Calculated properties

## monoclinic CuMgV2O7 (#9), temperature: 300
DFT-HSE06 results
4ph share of the total scattering rate of heat-carrying phonons at room temperature (HSE06 phonon BTE): 36.3 %
MFP below which phonons contribute 50% of κ_lat at room temperature (HSE06, BTE): 10.7 nm

## orthorhombic Ti2VO4 (#43), temperature: 300
DFT-HSE06 results
4ph share of the total scattering rate of heat-carrying phonons at room temperature (HSE06 phonon BTE): 3.1 %
MFP below which phonons contribute 50% of κ_lat at room temperature (HSE06, BTE): 37.7 nm